Q: What does r²SCAN give for triclinic Ra2B2O5 (P-1, triclinic)?
A: The ΔE_hull is 0.0 meV per atom, the cohesive energy E_c is 6.17 eV per atom, the ρ_calc is 6.12 g cm⁻³ and the SOC-corrected formation energy is -2.890 eV per atom.

Task: estimate the r²SCAN result for LiHC2O2 (P-1).
Answer: ΔE_hull 159 meV per atom, cohesive energy E_c 5.25 eV per atom and ρ_calc 1.82 g cm⁻³

Q: What does r²SCAN give for tetragonal Ni2Ba2CsH11 (I4/mmm, tetragonal)?
A: The ΔE_hull is 22 meV per atom, the cohesive energy E_c is 2.85 eV per atom and the ρ_calc is 4.00 g cm⁻³.

Task: estimate the r2SCAN+U result for monoclinic Mn3O4F2 (P21/c, monoclinic).
Answer: ΔE_hull 31 meV per atom and ρ_calc 4.68 g cm⁻³

Q: What does r²SCAN give for monoclinic K4NpO10S2Cl (P2/c, monoclinic)?
A: The ΔE_hull is 0.0 meV per atom, the cohesive energy E_c is 4.69 eV per atom, the ρ_calc is 3.40 g cm⁻³ and the SOC-corrected formation energy is -2.276 eV per atom.

Task: estimate the r²SCAN result for CuAsF6 (C2/m).
Answer: ΔE_hull 98 meV per atom, cohesive energy E_c 3.52 eV per atom and ρ_calc 3.83 g cm⁻³

Task: estimate the r²SCAN result for monoclinic ReCs2O2F4 (C2/m, monoclinic).
Answer: ΔE_hull 67 meV per atom, cohesive energy E_c 4.54 eV per atom, ρ_calc 5.45 g cm⁻³ and SOC-corrected formation energy -2.525 eV per atom

Q: What does r2SCAN+rVV10 give for triclinic C15H10ClFO (P-1, triclinic)?
A: The ΔE_hull is 231 meV per atom, the cohesive energy E_c is 5.28 eV per atom and the ρ_calc is 1.54 g cm⁻³.

Task: estimate the r²SCAN result for monoclinic PuNa5O4 (C2/m, monoclinic).
Answer: ΔE_hull 20 meV per atom, cohesive energy E_c 3.94 eV per atom, ρ_calc 4.19 g cm⁻³ and SOC-corrected formation energy -1.958 eV per atom

Task: estimate the r2SCAN+rVV10 result for monoclinic UCe2Cs3S6 (C2/m, monoclinic).
Answer: ΔE_hull 2 meV per atom, cohesive energy E_c 4.96 eV per atom, ρ_calc 4.92 g cm⁻³ and SOC-corrected formation energy -1.995 eV per atom

Q: What does r2SCAN+rVV10 give for monoclinic Tl2Li3Br5 (C2/m, monoclinic)?
A: The ΔE_hull is 18 meV per atom, the cohesive energy E_c is 3.10 eV per atom, the ρ_calc is 5.12 g cm⁻³ and the SOC-corrected formation energy is -1.368 eV per atom.

Q: What does r²SCAN give for monoclinic TlTmS2O8 (C2/m, monoclinic) (remark: 4f levels left out)?
A: The ΔE_hull is 0.0 meV per atom, the ρ_calc is 4.69 g cm⁻³ and the SOC-corrected formation energy is -2.058 eV per atom.

Task: estimate the r²SCAN result for Ca3V2O3S4 (P63).
Answer: ΔE_hull 28 meV per atom, cohesive energy E_c 5.33 eV per atom and ρ_calc 3.09 g cm⁻³

Q: What does r2SCAN+U+rVV10 give for cubic TiSrCs2Cl6 (Fm-3m, cubic)?
A: The ΔE_hull is 11 meV per atom and the ρ_calc is 3.32 g cm⁻³.

Task: estimate the r²SCAN result for tetragonal Zn2TlCs2F7 (I4/mmm, tetragonal).
Answer: ΔE_hull 13 meV per atom, cohesive energy E_c 3.68 eV per atom, ρ_calc 6.06 g cm⁻³ and SOC-corrected formation energy -2.615 eV per atom

Task: estimate the r²SCAN result for monoclinic SrPdO5As (C2/c, monoclinic).
Answer: ΔE_hull 71 meV per atom, cohesive energy E_c 4.53 eV per atom and ρ_calc 5.13 g cm⁻³